Simulation summary

Q: What does DFT (r2SCAN) give for SrCuO2(O2) (space group P-1)?
A: The Vzz at the Sr nucleus is -7.89 ×10²¹ V/m², the asymmetry parameter of the electric field gradient at Sr is 0.65, the Sr quadrupolar coupling constant CQ (absolute value) is 58.2 MHz, the position of the highest-frequency peak in the strontium NQR spectrum is 9.35 MHz, the Vzz at the Cu nucleus is -10.3 ×10²¹ V/m² and the asymmetry parameter of the electric field gradient at Cu is 0.68.

Task: estimate the DFT (r2SCAN) result for Mn2Fe5Al (space group I4/mmm).
Answer: Vzz at the Mn nucleus -4.05 ×10²¹ V/m², asymmetry parameter of the electric field gradient at Mn 0.00, Mn quadrupolar coupling constant CQ (absolute value) 32.3 MHz, position of the highest-frequency peak in the manganese NQR spectrum 9.70 MHz, Vzz at the Al nucleus -0.35 ×10²¹ V/m² and asymmetry parameter of the electric field gradient at Al 0.00

Q: What does DFT (r2SCAN) give for V4GaAl (space group P4/mmm)?
A: The Vzz at the Ga nucleus is -6.11 ×10²¹ V/m², the asymmetry parameter of the electric field gradient at Ga is 0.00, the Ga quadrupolar coupling constant CQ (absolute value) is 25.3 MHz, the position of the highest-frequency peak in the gallium NQR spectrum is 12.6 MHz, the Vzz at the Al nucleus is -1.86 ×10²¹ V/m² and the asymmetry parameter of the electric field gradient at Al is 0.00.

Task: estimate the r2SCAN+rVV10 result for C11H9ClN2O4 (space group P-1).
Answer: Vzz at the Cl nucleus 34.9 ×10²¹ V/m², asymmetry parameter of the electric field gradient at Cl 0.15, Cl quadrupolar coupling constant CQ (absolute value) 69.0 MHz and position of the highest-frequency peak in the chlorine NQR spectrum 34.6 MHz

Q: What does DFT (r2SCAN) give for LiBeAs (space group P4/nmm)?
A: The Vzz at the Li nucleus is -0.012 ×10²¹ V/m², the asymmetry parameter of the electric field gradient at Li is 0.00, the Li quadrupolar coupling constant CQ (absolute value) is 0.012 MHz, the position of the highest-frequency peak in the lithium NQR spectrum is 0.006 MHz, the Vzz at the Be nucleus is -0.06 ×10²¹ V/m² and the asymmetry parameter of the electric field gradient at Be is 0.00.

Q: What does DFT (r2SCAN) give for SrAg2F8 (space group I-4)?
A: The Vzz at the Ag nucleus is -19.6 ×10²¹ V/m² and the asymmetry parameter of the electric field gradient at Ag is 0.08.

Q: What does DFT (r2SCAN) give for CoPd2Cu (space group R-3m)?
A: The Vzz at the Co nucleus is 1.27 ×10²¹ V/m², the asymmetry parameter of the electric field gradient at Co is 0.00, the Co quadrupolar coupling constant CQ (absolute value) is 12.9 MHz, the position of the highest-frequency peak in the cobalt NQR spectrum is 2.76 MHz, the Vzz at the Pd nucleus is 5.19 ×10²¹ V/m² and the asymmetry parameter of the electric field gradient at Pd is 0.00.

Task: estimate the r2SCAN+rVV10 result for Sc4ZrSb5 (space group Immm).
Answer: Vzz at the Zr nucleus -1.43 ×10²¹ V/m², asymmetry parameter of the electric field gradient at Zr 0.23, Zr quadrupolar coupling constant CQ (absolute value) 6.07 MHz and position of the highest-frequency peak in the zirconium NQR spectrum 1.80 MHz

Q: What does DFT (r2SCAN) give for YMg9Pd2 (space group I41/amd)?
A: The Vzz at the Y nucleus is -1.55 ×10²¹ V/m², the asymmetry parameter of the electric field gradient at Y is 0.00, the Vzz at the Pd nucleus is -1.84 ×10²¹ V/m², the asymmetry parameter of the electric field gradient at Pd is 0.77, the Pd quadrupolar coupling constant CQ (absolute value) is 29.3 MHz and the position of the highest-frequency peak in the palladium NQR spectrum is 8.06 MHz.

Task: estimate the DFT (r2SCAN) result for MnCo5Ga6 (space group Immm).
Answer: Vzz at the Mn nucleus -0.60 ×10²¹ V/m², asymmetry parameter of the electric field gradient at Mn 0.64, Mn quadrupolar coupling constant CQ (absolute value) 4.76 MHz and position of the highest-frequency peak in the manganese NQR spectrum 1.34 MHz

Task: estimate the DFT (r2SCAN) result for ScV2Al4 (space group I4/mmm).
Answer: Vzz at the Sc nucleus 1.39 ×10²¹ V/m², asymmetry parameter of the electric field gradient at Sc 0.00, Sc quadrupolar coupling constant CQ (absolute value) 7.39 MHz, position of the highest-frequency peak in the scandium NQR spectrum 1.58 MHz, Vzz at the V nucleus -6.06 ×10²¹ V/m² and asymmetry parameter of the electric field gradient at V 0.00

Task: estimate the DFT (r2SCAN) result for La2Pt9Zn (space group Cmmm).
Answer: Vzz at the La nucleus 15.4 ×10²¹ V/m², asymmetry parameter of the electric field gradient at La 0.19, La quadrupolar coupling constant CQ (absolute value) 76.7 MHz, position of the highest-frequency peak in the lanthanum NQR spectrum 16.4 MHz, Vzz at the Zn nucleus 7.82 ×10²¹ V/m² and asymmetry parameter of the electric field gradient at Zn 0.55

Q: What does r2SCAN+U give for RbFeCl3·2H2O (space group Pcca)?
A: The Vzz at the O nucleus is -14.2 ×10²¹ V/m², the asymmetry parameter of the electric field gradient at O is 0.69, the O quadrupolar coupling constant CQ (absolute value) is 8.77 MHz and the position of the highest-frequency peak in the oxygen NQR spectrum is 2.44 MHz.

Task: estimate the DFT (r2SCAN) result for Ti6Ir7Ga16 (space group Fm-3m).
Answer: Vzz at the Ti nucleus 3.76 ×10²¹ V/m², asymmetry parameter of the electric field gradient at Ti 0.00, Ti quadrupolar coupling constant CQ (absolute value) 22.5 MHz and position of the highest-frequency peak in the titanium NQR spectrum 4.82 MHz

Task: estimate the DFT (r2SCAN) result for CuMnSn2Se5 (space group Cmc21).
Answer: Vzz at the Cu nucleus 0.69 ×10²¹ V/m², asymmetry parameter of the electric field gradient at Cu 0.84, Cu quadrupolar coupling constant CQ (absolute value) 3.66 MHz, position of the highest-frequency peak in the copper NQR spectrum 2.03 MHz, Vzz at the Mn nucleus 1.54 ×10²¹ V/m² and asymmetry parameter of the electric field gradient at Mn 0.86

Q: What does r2SCAN+U give for double perovskite lanthanum cobalt manganese oxide (space group P21/c)?
A: The Vzz at the La nucleus is -10.2 ×10²¹ V/m², the asymmetry parameter of the electric field gradient at La is 0.27, the La quadrupolar coupling constant CQ (absolute value) is 50.6 MHz, the position of the highest-frequency peak in the lanthanum NQR spectrum is 10.8 MHz, the Vzz at the Co nucleus is 10.5 ×10²¹ V/m² and the asymmetry parameter of the electric field gradient at Co is 0.13.

Task: estimate the DFT (r2SCAN) result for Ca2NiRuGe2 (space group P-4m2).
Answer: Vzz at the Ge nucleus 3.12 ×10²¹ V/m², asymmetry parameter of the electric field gradient at Ge 0.73, Ge quadrupolar coupling constant CQ (absolute value) 14.8 MHz and position of the highest-frequency peak in the germanium NQR spectrum 2.36 MHz

Q: What does DFT (r2SCAN) give for BaZnTeO5 (space group C2/c)?
A: The Vzz at the Ba nucleus is 21.8 ×10²¹ V/m², the asymmetry parameter of the electric field gradient at Ba is 0.20, the Ba quadrupolar coupling constant CQ (absolute value) is 124 MHz, the position of the highest-frequency peak in the barium NQR spectrum is 62.6 MHz, the Vzz at the Zn nucleus is 2.05 ×10²¹ V/m² and the asymmetry parameter of the electric field gradient at Zn is 0.74.

Q: What does r2SCAN+rVV10 give for BaSr2Te3 (space group P-3m1)?
A: The Vzz at the Ba nucleus is -1.56 ×10²¹ V/m², the asymmetry parameter of the electric field gradient at Ba is 0.00, the Ba quadrupolar coupling constant CQ (absolute value) is 8.88 MHz, the position of the highest-frequency peak in the barium NQR spectrum is 4.44 MHz, the Vzz at the Sr nucleus is 0.35 ×10²¹ V/m² and the asymmetry parameter of the electric field gradient at Sr is 0.00.

Q: What does DFT (r2SCAN) give for Ti4Ru7Ge6 (space group Im-3m)?
A: The Vzz at the Ti nucleus is 8.13 ×10²¹ V/m², the asymmetry parameter of the electric field gradient at Ti is 0.00, the Ti quadrupolar coupling constant CQ (absolute value) is 48.5 MHz, the position of the highest-frequency peak in the titanium NQR spectrum is 10.4 MHz, the Vzz at the Ge nucleus is -3.32 ×10²¹ V/m² and the asymmetry parameter of the electric field gradient at Ge is 0.00.

Task: estimate the DFT (r2SCAN) result for Ba2Sr5Au4 (space group C2/m).
Answer: Vzz at the Ba nucleus 2.21 ×10²¹ V/m², Ba quadrupolar coupling constant CQ (absolute value) 12.6 MHz and position of the highest-frequency peak in the barium NQR spectrum 6.34 MHz

Q: What does DFT (r2SCAN) give for Ti3NiRh2GaAl2 (space group Amm2)?
A: The Vzz at the Ni nucleus is 1.97 ×10²¹ V/m², the asymmetry parameter of the electric field gradient at Ni is 0.32, the Ni quadrupolar coupling constant CQ (absolute value) is 7.72 MHz, the position of the highest-frequency peak in the nickel NQR spectrum is 3.92 MHz, the Vzz at the Rh nucleus is 11.6 ×10²¹ V/m² and the asymmetry parameter of the electric field gradient at Rh is 0.26.

Q: What does DFT (r2SCAN) give for Cu2GeTeSe2 (space group Imm2)?
A: The Vzz at the Cu nucleus is 2.85 ×10²¹ V/m², the asymmetry parameter of the electric field gradient at Cu is 0.26, the Cu quadrupolar coupling constant CQ (absolute value) is 15.1 MHz, the position of the highest-frequency peak in the copper NQR spectrum is 7.65 MHz, the Vzz at the Ge nucleus is -4.29 ×10²¹ V/m² and the asymmetry parameter of the electric field gradient at Ge is 0.61.

Q: What does DFT (r2SCAN) give for PtRhF6 (space group C2)?
A: The Vzz at the Rh nucleus is 3.23 ×10²¹ V/m² and the asymmetry parameter of the electric field gradient at Rh is 0.08.